crystal & space group & system & method & remark & result \\
\hline
LaSeF (lanthanum fluoride selenide) & P$\bar{6}$m2, no. 187 & - & r²SCAN & - & V$_{zz}$(La) 11.8 ×10²¹ V/m²; asymmetry parameter of the electric field gradient at La 0.00; La quadrupolar coupling constant C$_{Q}$ (absolute value) 58.6 MHz; highest NQR transition frequency for La 12.6 MHz; V$_{zz}$(Se) 3.26 ×10²¹ V/m²; asymmetry parameter of the electric field gradient at Se 0.00 \\
Eu2NH & R-3m & - & r²SCAN & - & unscreened plasma frequency 1.30 eV; Fermi velocity v$_{F}$ (rms) 1.12 ×10⁵ m/s; bulk resistivity × electron mean free path 42.3 ×10⁻¹⁶ Ω m²; minimum unscreened plasma frequency 0.89 eV; maximum plasma frequency 1.46 eV; ρ$_{0λ}$ along the best axis 35.1 ×10⁻¹⁶ Ω m² \\
Gd$_{2}$MoO$_{6}$ & P2$_{1}$2$_{1}$2$_{1}$, no. 19 & temperature: 300 & Boltzmann equation in the hybrid HSE06 & - & average phonon broadening relative to mode frequency at room temperature from the BTE with the HSE06 hybrid functional 3.00 %; wave-like tunneling fraction of κ$_{L}$ at room temperature from the Boltzmann transport equation with HSE06 16.00 % \\
Mn14FeCo & P4/mmm & - & r²SCAN & - & bulk modulus K 72 GPa \\
Co$_{4}$Ge & C2/c, no. 15 & treated as non-magnetic & HISS & - & calculated E$_{g}$ 0.00 eV \\
CaRu3O12 & R3c & - & r²SCAN & - & total magnetic moment per atom 0.12 μ_B/atom \\
V2W3Cr2 & R-3m & - & r²SCAN & - & mean Bader basin volume V$_{Bader}$ of V 10.3 Å3; mean Bader basin volume V$_{Bader}$ of W 17.8 Å3; mean Bader basin volume V$_{Bader}$ of Cr 11.9 Å3 \\
Nb$_{3}$CrAl$_{2}$B$_{2}$ & P3m1, no. 156 & - & PBEsol+SOC & - & near-Fermi-level density of states (DOS, window half-width ≈ 0.2 eV) 0.456 states/eV per atom \\
CaMgTe$_{2}$ & Fd$\bar{3}$m, no. 227 & - & r2SCAN+rVV10 & - & mean atomic volume 28.9 Å³ per atom \\
MgCd$_{2}$S$_{3}$(1 0 0) surface & Cmc2$_{1}$, no. 36 & - & r²SCAN & - & E$_{vac}$ − E$_{VBM}$ 6.63 eV \\
CaIrP & P2$_{1}$3, no. 198 & - & r²SCAN & - & small-sphere absorption in water over the 400–700 nm range 15 μm²/μm³; small-sphere absorption in water over the 700–1350 nm range 5.9 μm²/μm³ \\
tilasite (CaMg(AsO$_{4}$)F) & - & - & r²SCAN & - & CBM effective mass 0.50 m_e \\
WMoC & P21/c & - & r²SCAN & - & V$_{zz}$(C) -0.31 ×10²¹ V/m²; asymmetry parameter of the electric field gradient at C 0.91 \\
CS$_{14}$ & R$\bar{3}$m, no. 166 & pressurized to 2 GPa & GW (G₀W₀@PBE) & - & calculated E$_{g}$ 3.72 eV \\
NbO2F & Ima2 & - & r²SCAN & signs depend on the cell's orientation & 33 component of the linear electro-optic tensor r -62.3 pm/V; 51 component of the linear electro-optic tensor r -26.7 pm/V; 23 component of the linear electro-optic tensor r -22.7 pm/V; 13 component of the linear electro-optic tensor r -10.8 pm/V; 42 component of the linear electro-optic tensor r -8.50 pm/V \\
N-terminated MoN (11$\bar{2}$0) with a Zn (0001) overlayer & - & - & r2SCAN+rVV10 & - & ideal work of separation 0.74 J/m2; work of adhesion (lesser of the work of separation and twice the metal surface energy) 0.74 J/m2; Young's contact angle 73 °; metal–substrate distance 2.02 Å \\
RbNa2BO3 & Pmmn & Cr on Na's site & r2SCAN with HSE06 band edges & - & emission linewidth at room temperature for electron capture by the +2 charge state 0.84 eV \\
Cu$_{2}$CrS$_{4}$ & I$\bar{4}$2m, no. 121 & - & r2SCAN+rVV10 & - & max. phonon frequency 489 cm-1; ω$_{LO}$,max at Γ 487 cm-1; mean phonon frequency 248 cm-1; Debye temperature Θ$_{D}$ based on the mean phonon frequency ⟨ω⟩ 477 K; widest gap in the phonon density of states 90 cm-1; zero-point energy 46.2 meV per atom \\
Ta$_{5}$Ga$_{4}$ & P6$_{3}$/mcm, no. 193 & - & r²SCAN & - & reflectance at 450 nm 48 %; reflectance at 550 nm 52 %; reflectance at 633 nm 56 %; reflectance at 650 nm 57 % \\
Sc8CoCu2 & C2/m & (010) surface & r²SCAN & - & E$_{surf}$ 1.34 J/m2 \\
Li$_{2}$YbVF$_{8}$ & I$\bar{4}$, no. 82 & - & HSE & - & calculated E$_{g}$ 4.19 eV \\
Eu$_{5}$Re$_{2}$O$_{12}$ & C2/m, no. 12 & - & r²SCAN & - & ρλ figure of merit along the worst transport axis 248 ×10⁻¹⁶ Ω m²; degree of transport spin polarisation 100 % \\
Tl$_{3}$HoSc$_{2}$Se$_{6}$ & C2/m, no. 12 & - & HSE & 4f levels left out & calculated minimum vertical gap between the valence and conduction bands 1.80 eV; calculated band gap including spin-orbit coupling 1.18 eV; calculated smallest direct gap including spin–orbit coupling (SOC) 1.64 eV \\
crystalline HfMoC$_{2}$/a-HfSiO$_{4}$ stack, with 4.5 O/nm² at the interface & - & - & r2SCAN with HSE06 band edges & a learned potential made the glass; doubtful & E$_{F}$ − E$_{v}$ at the interface 4.496 eV \\
Ca3GaAs3 & Pnma & - & r²SCAN & - & vibrational Helmholtz energy A$_{vib}$ at 50 K 28 meV per atom; vibrational Helmholtz energy A$_{vib}$ at 100 K 25 meV per atom; vibrational Helmholtz energy A$_{vib}$ at 200 K 5 meV per atom; vibrational Helmholtz energy A$_{vib}$ at 298 K -26 meV per atom; vibrational Helmholtz energy A$_{vib}$ at 600 K -164 meV per atom; vibrational Helmholtz energy A$_{vib}$ at 1000 K -406 meV per atom \\
Sr$_{2}$Ca$_{2}$Mg$_{2}$AsP$_{3}$ & Cm, no. 8 & - & GGA-PBEsol & doubtful & static dielectric constant ε$_{0}$ 17.0 \\
Mg$_{2}$Rh$_{5}$GaP$_{2}$ & P4/mbm, no. 127 & - & r²SCAN & - & small-sphere absorption in water over the 400–700 nm range 17 μm²/μm³; small-sphere absorption in water over the 700–1350 nm range 5.9 μm²/μm³ \\
Ce$_{2}$OsRhAs$_{2}$O$_{2}$ & P$\bar{4}$m2, no. 115 & - & r²SCAN & - & calculated E$_{g}$ 0.00 eV \\
trigonal SrMg$_{2}$Bi$_{2}$ (10$\bar{1}$1)/rhombohedral B (10$\bar{1}$1) interface & - & - & r2SCAN+rVV10 & - & minimum atom–atom distance between film and substrate 2.16 Å \\
CaAl2Si2-type BaMg2As2 & P-3m1 & interstitial Ba, in the growth that favours it most & r2SCAN+rVV10 with HSE06 band edges & further charges may be stable & formation energy E$_{f}$ of the defect with charge +2 for a Fermi level at the top of the valence band 0.31 eV; formation energy E$_{f}$ of the defect with charge +1 for a Fermi level at the top of the valence band 1.88 eV; formation energy E$_{f}$ of the defect with charge 0 for a Fermi level at the top of the valence band 3.52 eV \\
La$_{4}$GeTe$_{3}$ & Cmmm, no. 65 & - & r2SCAN+rVV10 & - & bulk modulus K 59 GPa \\
Ta3P & P42/n & - & r²SCAN & - & C$_{11}$ 308 GPa; C$_{12}$ 191 GPa; C$_{13}$ 177 GPa; C$_{33}$ 382 GPa; C$_{44}$ 101 GPa; C$_{66}$ 153 GPa \\